Simulation summary

| formula | space group | case | functional | DOS near E$_{F}$ (about ±0.4 eV) [states/eV per atom] |
|---|---|---|---|---|
| RhCuSe$_{4}$ | No. 10 | point defect Zn$_\text{Cu}$, 1 out of 4 | GGA-PBEsol | 0.326 |